Simulation summary

When CaLa3Sn12 (P4/mmm, #123) is calculated with DFT-r2SCAN, the mean interband ε2 from 800 to 2500 nm is 53.
We ran DFT-r2SCAN on LaY3Ru (Cm) and found that its elastic constant (C46) is 0.4 GPa.
When the point defect Hf_{i} in Hf2TiS6 (C2/m, #12) is calculated with DFT-HSE06 (remark: further charges may be stable), the transition level above valence band (+1/0) is 1.31 eV and the transition level below conduction band (+1/0) is 0.00 eV.
When MgZn2Ga2O6 (R3m, #160) is calculated with DFT-r2SCAN, the volume is 11.0 Å³/atom.
We ran DFT-r2SCAN on K2Na3Pb (R-3m, #166) and found that its formation energy is -0.13 eV/atom.
When In2CrSnCl6 (P-1, #2) is calculated with r2SCAN+U+rVV10, the distance to the next valence band of its spin is 0.98 eV.
We ran DFT-r2SCAN on La3GeC (Pmc21) and found that its mean Bader charge (La) is 1.35 e, its mean Bader charge (Ge) is -2.02 e and its mean Bader charge (C) is -2.02 e.
We ran r2SCAN+rVV10 on CrVSe4 (P-6m2) and found that its electrons per atom (filled shells, Cr 3d) is 5.0, its band centre from the valence band top (filled shells, Cr 3d) is -2.24 eV, its electrons per atom (filled shells, V 3d) is 3.8, its band centre from the valence band top (filled shells, V 3d) is -2.13 eV, its electrons per atom (filled shells, Se 4p) is 4.3 and its band centre from the valence band top (filled shells, Se 4p) is -3.01 eV.
When TaNb6Co6 (R-3m, #166) is calculated with DFT-HSE06, the density of states within about 0.4 eV of the Fermi level is 0.711 states/eV per atom.
When MgGa4As4Se (R3m, #160) is calculated with DFT-HSE06, the density is 4.793 g/cm³, the mean distance to the nearest neighbour is 2.471 Å, the lattice constant a is 4.038 Å, the lattice constant c is 50.17 Å and the mean distance from the Ga site to its 4 nearest neighbours is 2.467 Å.
When Pb5C2Ge3 (R3m, #160) (P = 4 GPa) is calculated with optPBE-vdW, the density of states within about 0.2 eV of the Fermi level is 0.249 states/eV per atom.
When the point defect Sn_{Bi} in mullite-type Bi2Al4O9 (in the growth limit that most favours this defect) is calculated with r2SCAN with HSE06 band edges, the formation energy with Fermi level at valence band top (charge +1) is 0.12 eV, the formation energy with Fermi level at valence band top (charge 0) is 1.55 eV and the formation energy with Fermi level at valence band top (charge -1) is 3.71 eV.
We ran r2SCAN+rVV10 on a rhombohedral IrF3(10-14)/rhombohedral RhF3(10-14) junction, fit 3 and found that its work of separation is 3.31 J/m², its shortest distance across is 1.99 Å and its interface dipole is 0.191 eV.
We ran r2SCANh, of the electrons alone, at long wavelengths on CuGaTeSe (Cc, #9) and found that its birefringence is 0.043 and its refractive index is 3.017.
We ran DFT-HSE06 on Ni2AgIn3 (Cmmm, #65) (remark: doubtful: it includes the strain energy of another functional's geometry) and found that its formation energy is -0.15 eV/atom.
When PdPtNi2GeSi (P4mm) (-0.8% uniaxial strain along [110]) is calculated with MACE-MPA-0 (machine-learned potential), the energy relative to the unstrained cell is 0.503 meV/atom and the uniaxial stress, positive in tension is -1.526 GPa.
When CrCoNi6 (Amm2, #38) is calculated with DFT-r2SCAN, the field gradient Vzz (Cr) is -0.35 ×10²¹ V/m², the field gradient's asymmetry (Cr) is 0.24, the quadrupole coupling size (Cr) is 1.29 MHz, the highest NQR line (Cr) is 0.649 MHz, the field gradient Vzz (Co) is 3.06 ×10²¹ V/m² and the field gradient's asymmetry (Co) is 0.09.
We ran MACE-MPA-0 (machine-learned potential) on Pd3InSn2Sb6 (R-3, #148) and found that its lowest optical phonon at the zone centre (negative if imaginary) is 38.84 cm⁻¹.
When Rb5K4Pt2C4I5 (C2, #5) is calculated with DFT-HSE06, the computed least direct gap is 1.58 eV.
We ran PBE0 on Cd2Hg2ZnS5 (I-4m2, #119) and found that its computed smallest direct gap is 2.136 eV.
We ran the learned potential PET-OMATPES, at its own relaxed structure and not DFT's on LaFe3Si2 (P6/mmm) and found that its volume in a learned potential, at its own relaxed structure is 15.67 Å³ per atom, its formation energy in a learned potential, at its own relaxed structures is -0.316 eV per atom and its energy above rivals in a learned potential, at its own relaxed structures is 113 meV per atom.
When the Y_{Hf}–Al_{Si} pair in hafnon (HfSiO4) is calculated with DFT-HSE06, the binding energy (positive if they attract) (Fermi level at mid-gap) is -0.46 eV, the binding energy (positive if they attract) (Fermi level at the conduction band's bottom) is -0.46 eV and the binding energy (positive if they attract) (between neutral defects) is 0.25 eV.
When HfPtAu (P4/mmm, #123) is calculated with DFT-r2SCAN, the unscreened plasma energy of free electrons is 4.35 eV, the least unscreened plasma energy over polarisations is 3.49 eV, the lowest plasmon is 11.70 eV, the sunlight absorbed by an opaque piece is 55 %, the daylight through a 10 nm film is 35 % and the width of hyperbolic range is 0.00 eV.
When LaMn12C6 (R-3m, #166) is calculated with r2SCAN + SOC, the spin magnetisation is 0.28 T.
When Mo2MnS2Se4 (P3m1, #156) is calculated with r2SCAN+rVV10 (remark: not the ground state; doubtful), the formation energy is -0.71 eV/atom.
We ran DFT-HSE06 on the point defect S_{Se} in a sheet of Mg2SeI2 (substitution level 1/7) and found that its ionization potential is 6.78 eV.
We ran DFT-r2SCAN on an apatite-type Sr5(PO4)3F(10-10) slab (outermost layer SrO2, subsurface Sr2O, from the bulk band edges) and found that its surface ionization energy is 6.09 eV.
When a film of Hf2Pd on AlN(000-1) is calculated with DFT-r2SCAN, the interface energy is 1.86 J/m².
When GaSiPS (P3m1) is calculated with DFT-r2SCAN, the powder d is 6.99 pm/V, the largest d with pump and harmonic polarised alike is 10.4 pm/V and the Miller ratio is 0.031 pm/V.
We ran r2SCAN+U on PbNi(SO4)2 (C2/m, #12) and found that its mean Bader charge (Pb) is 1.61 e, its mean Bader charge (Ni) is 1.48 e, its mean Bader charge (S) is 4.09 e and its mean Bader charge (O) is -1.41 e.
When Nb4CuSn (I422, #97) is calculated with DFT-HSE06, the bulk modulus is 178 GPa.
We ran r2SCAN+U on Sr2NiPoO6 (C2/m, #12) and found that its electrons per atom (filled shells, Ni 3d) is 8.2, its band centre from the valence band top (filled shells, Ni 3d) is -2.77 eV, its electrons per atom (filled shells, Po 6p) is 1.3, its band centre from the valence band top (filled shells, Po 6p) is -5.12 eV, its electrons per atom (filled shells, O 2p) is 5.1 and its band centre from the valence band top (filled shells, O 2p) is -2.24 eV.